DFT results

formula  space group  functional  remark  result
Sr5CaTe6  C2/m  r2SCAN+SOC  -  largest principal value of the undoped σ/τ tensor at 900 K 0.00010 ×10¹⁸ per Ω m s; σ2/τ (undoped, 900 K) 0.00010 ×10¹⁸ per Ω m s; undoped electrical conductivity over relaxation time along the third principal axis at 900 K 0.00010 ×10¹⁸ per Ω m s
Hf2N2S  P-3m1  r2SCAN+SOC  -  undoped electrical conductivity over relaxation time along the a axis at 600 K 3.8e-05 ×10¹⁸ per Ω m s; undoped electrical conductivity over relaxation time along the a axis at 900 K 0.0034 ×10¹⁸ per Ω m s; undoped electrical conductivity over relaxation time along the c axis at 600 K 3.5e-05 ×10¹⁸ per Ω m s; undoped electrical conductivity over relaxation time along the c axis at 900 K 0.0030 ×10¹⁸ per Ω m s
BaMgBiF  P4/nmm  r2SCAN+SOC  The undoped crystal's own electrons and holes change the coefficient by 10 μV/K or more up to 10¹⁸ per cm³ at 900 K, and the second set's often at heavier doping and lower temperature too. Those values hang on the gap, and on giving electrons and holes the same relaxation time. r2SCAN usually makes a gap too narrow. HSE06 gives these bands a gap of 0.90 eV  electrical conductivity per relaxation time σ/τ of the undoped material at 600 K 0.0016 ×10¹⁸ per Ω m s; electrical conductivity per relaxation time σ/τ of the undoped material at 900 K 0.038 ×10¹⁸ per Ω m s
half-Heusler FeNbSb  -  r2SCAN+SOC  The undoped crystal's own electrons and holes change the coefficient by 10 μV/K or more up to 10¹⁸ per cm³ at 600 K and up to 10¹⁹ at 900 K, and the second set's often at heavier doping and lower temperature too. Those values, of which some even have their sign reversed, hang on the gap, and on giving electrons and holes the same relaxation time. HSE06 gives these bands a gap of 1.25 eV  electrical conductivity per relaxation time σ/τ of the undoped material at 600 K 0.013 ×10¹⁸ per Ω m s; electrical conductivity per relaxation time σ/τ of the undoped material at 900 K 0.25 ×10¹⁸ per Ω m s